BiBrTe/SnS2 bilayer
functional: r2SCAN+rVV10
binding energy: 11.8 meV/Å²
spacing: 3.60 Å
interface dipole: -0.0548 eV

ordered Sc3Al0.5Ga0.5Si2 (C2/m)
functional: DFT-PBEsol
volume: 18.2 Å³ per atom

LaNiN (P42/mmc)
functional: DFT-r2SCAN
electrons per atom (filled shells, N 2p): 4.1
band centre from the Fermi level (filled shells, N 2p): -4.26 eV

Mg2ZnCd2HgTe6 (Cm)
functional: PET-OMat-S+D3(BJ) (machine-learned potential)
formation energy: -0.45 eV per atom

Y4PdAg2Al (R-3m)
functional: DFT-r2SCAN
field gradient Vzz (Al): -0.63 ×10²¹ V/m²
field gradient's asymmetry (Al): 0.00
quadrupole coupling size (Al): 2.25 MHz
highest NQR line (Al): 0.675 MHz

Pd7Cd (Fm-3m)
functional: GFN1-xTB (tight binding)
remark: without LO-TO splitting
highest zone-center phonon: 190 cm⁻¹

α-NbO2
functional: DFT-r2SCAN
hole mass (in the ab plane): 13 m_e
hole mass (along c): 3.2 m_e

YHfPt2 (P21/m)
functional: DFT-r2SCAN
reflectance (450 nm): 42 %
reflectance (550 nm): 56 %
reflectance (633 nm): 59 %
reflectance (650 nm): 58 %

Hf2As (Pnma)
functional: DFT-r2SCAN
interband ε2 (0.5 eV): 38
interband ε2 (0.75 eV): 30
interband ε2 (1 eV): 27
interband ε2 (1.25 eV): 25
interband ε2 (1.5 eV): 27
interband ε2 (2 eV): 20

H2SO4 (C2/c)
functional: r2SCAN+rVV10
energy above hull: 0.0 meV/atom
cohesive energy: 3.97 eV/atom
density: 2.24 g/cm³

ScInSeS (R3m)
functional: r2SCAN shifted to the HSE06 gap
theoretical onset above band gap: 1.64 eV
onset of direct absorption at 10 per μm: 2.60 eV
direct absorption at 589 nm: 0.00 per μm
efficiency of an ideal solar cell 0.5 μm thick by direct absorption: 3.4 %

ThFeCoSi2 (I-4m2)
functional: DFT-PBEsol
volume: 15.2 Å³ per atom

ScZr3N4 (Pm-3m)
functional: DFT-PBEsol
density: 6.69 g/cm³
states at Fermi level: 0.28 per eV per atom

C20H19NO4S (P1)
functional: r2SCAN+rVV10
formation energy: -0.19 eV per atom

crystalline Rh on amorphous HfO2 with 7 O/nm² between them
functional: r2SCAN with HSE06 band edges
remark: a learned potential made the glass; doubtful
hole barrier: 2.006 eV

monoclinic HfO2, Al–H defect pair (Al_{Hf}–H_{i})
functional: DFT-r2SCAN
transition level above valence band (+1/0): -0.17 eV
transition level above valence band (0/-2): 3.61 eV